1. FeAl (Imma), +3% biaxial strain in the (001) plane, other dimensions held: PBEsol+DMFT electronic specific-heat coefficient γ 37.88 mJ/(mol K²)
2. orthorhombic Fe1 P1 V1 (Pnma): r²SCAN E above hull 0.0 meV per atom, E_coh 4.95 eV per atom, total DOS at the Fermi energy 0.24 per eV per atom, unrenormalized Sommerfeld coefficient γ0 1.65 mJ/(mol K²), theoretical density 6.77 g/cc
3. tetragonal In1 Pt2 Sb1 Ti2 (I-42d): r²SCAN S_vib at 50 K 19.8 J/(mol K), S_vib at 100 K 66.6 J/(mol K), S_vib at 200 K 146.4 J/(mol K), S_vib at 298 K 201.0 J/(mol K), S_vib at 600 K 302.4 J/(mol K), S_vib at 1000 K 378.0 J/(mol K)
4. monoclinic In1 La1 Rh1 (C2/m): r²SCAN E above hull 0.0 meV per atom, E_coh 4.76 eV per atom, total DOS at the Fermi energy 0.53 per eV per atom, unrenormalized Sommerfeld coefficient γ0 3.72 mJ/(mol K²), theoretical density 8.20 g/cc
5. tetragonal Cu1 Pd1 Sc1 (I4mm): r²SCAN E above hull 62 meV per atom, E_coh 4.57 eV per atom, total DOS at the Fermi energy 0.59 per eV per atom, unrenormalized Sommerfeld coefficient γ0 4.14 mJ/(mol K²), theoretical density 7.51 g/cc
6. tetragonal Hf1 Mo1 Nb1 Zn1 (P4mm): r²SCAN E above hull 34 meV per atom, E_coh 5.13 eV per atom, total DOS at the Fermi energy 0.78 per eV per atom, unrenormalized Sommerfeld coefficient γ0 7.40 mJ/(mol K²), theoretical density 10.42 g/cc, formation energy per atom including spin-orbit coupling -0.162 eV per atom
7. MgCdCo2Ni2In2 (P-4m2): PBEsol+DMFT electronic specific-heat coefficient γ 27.448 mJ/(mol K²)
8. Sc4ZnGa3 (R-3m): r²SCAN E above hull 31 meV per atom, E_coh 3.86 eV per atom, total DOS at the Fermi energy 0.45 per eV per atom, unrenormalized Sommerfeld coefficient γ0 8.48 mJ/(mol K²), theoretical density 5.09 g/cc